Computed values

With r2SCAN+rVV10 with HSE06 band edges, we obtain for rhombohedral strontium nitride iodide (101̄1) covered by orthorhombic antimony trisulfide (101) a band offset VBM(Sb₂S₃) − VBM(Sr₂NI) of -0.43 eV and a band offset CBM(Sb₂S₃) − CBM(Sr₂NI) of -1.45 eV. Calculations on CaAl₂B₂O₇ (space group R32, no. 155) with HSE06+BSE yield a lowest direct exciton binding energy of 1.194 eV, an excitation energy of the lowest-lying bright excitonic state of 5.326 eV and a BSE refractive index at 589 nm of 1.639. With r2SCAN meta-GGA, we obtain for Y₂PdCu₂ (space group C2/m, no. 12) an ωp of 3.62 eV, an RMS Fermi velocity of 4.01 ×10⁵ m/s, an interconnect figure of merit ρλ of 16.4 ×10⁻¹⁶ Ω m², a smallest principal plasma frequency of 3.16 eV, a ħω_p (max) of 4.13 eV and a product of bulk resistivity and mean free path (ρ0λ) along the optimal axis of 13.4 ×10⁻¹⁶ Ω m². With PET-OMAD-S (machine-learned potential), we obtain for LaRu2Al2 (space group I4/mmm) a lowest optical-branch frequency at the BZ center (negative for an imaginary mode) of 78.80 cm^-1. Calculations on 79.5SiO₂–15.7Y₂O₃–4.8Al₂O₃ glass (mol%) with r2SCAN meta-GGA (remark: a learned potential made the glass) yield a formation energy of -3.148 eV/atom. With r2SCAN+rVV10, we obtain for amorphous Hf39La26Al24Ta11 oxide (remark: a learned potential made the glass) an optical dielectric constant of 4.03 and a static relative permittivity of 20.1. Calculations on Bi₃AsTe₃S₃ (space group R3m, no. 160) with r2SCAN+rVV10 shifted to the HSE06 gap yield a computed absorption onset relative to the band gap of 0.07 eV, a lowest photon energy with direct absorption coefficient α_dir ≥ 10 μm⁻¹ of 1.50 eV, an optical absorption coefficient for vertical transitions at a wavelength of 589 nm of 40 per μm and an ideal solar cell efficiency for a 0.5 μm thick absorber with direct absorption only of 8.8 %. Calculations on C₆H₇O₂P (space group Pna2₁, no. 33) with r2SCAN+rVV10 yield an energy above hull (E_hull) of 138 meV atom⁻¹, a cohesive energy Ec of 4.88 eV/atom and a density ρ of 1.55 g/cm³. Calculations on aluminum orthotantalate (space group I4₁/a, no. 88) with r2SCAN meta-GGA yield a B/G of 3.06, a longitudinal acoustic velocity of 6.86 km s⁻¹, a shear-wave speed cs of 3.27 km s⁻¹, a Debye-averaged speed of sound of 3.68 km s⁻¹, a θD of 516 K and a minimum phonon thermal conductivity of 1.7 W/(m K). Calculations on interstitial hydrogen (Hᵢ) diffusion in zircon-type hafnium(IV) silicate (singly positive) with r2SCAN meta-GGA yield a migration energy barrier along the [0 0 1] direction of 0.38 eV and an upper bound to the energy barrier for migration in three dimensions of 0.80 eV. With r2SCAN+rVV10, we obtain for dysprosium orthochromite (space group Pnma, no. 62) a bulk elastic modulus of 218 GPa. With r2SCAN meta-GGA, we obtain for Cu₂Al₂TeS₃ (space group C2, no. 5) a dE_g/dP of 20.0 meV/GPa, a computed dE_g/d ln V of -1.53 eV, a computed logarithmic volume derivative of the minimum direct bandgap of -1.53 eV and an incompressibility K of 76.8 GPa. Calculations on aluminium orthophosphate (space group I4̄, no. 82) with r2SCAN meta-GGA yield a bulk elastic modulus of 21 GPa. In experiments on AlPO4 (berlinite, P3121), the bulk modulus is 36 GPa (single crystal, isothermal, pressure derivative assumed 4, static compression). Calculations on FeCo₄In₅ (space group P4/mmm, no. 123) with PBEsol+DMFT at 600 K with a fixed double counting yield a smaller of the magnetic-ion shares of the valence and conduction band edge states in DMFT, taken as 0 when no gap exists or a wide band sets it of 0.00 %. With G0W0 from r2SCAN, we obtain for Rh3Bi2S2 (space group C2/m) a hot-electron lifetime at 2 eV (G0W0) of 6.7 fs, a hot-electron inelastic mean free path at 2 eV calculated with G0W0 of 2.5 nm, a hot-electron inelastic mean free path at 5 eV calculated with G0W0 of 1.9 nm, an inelastic lifetime τ of 2 eV holes in the G0W0 approximation of 4.2 fs and an inelastic mean free path (IMFP) of 2 eV holes from G₀W₀ of 0.64 nm. Calculations on Ba₃PbI₂ (space group C2/c, no. 15) with r2SCAN+rVV10 yield a formation enthalpy of -1.4 eV/atom.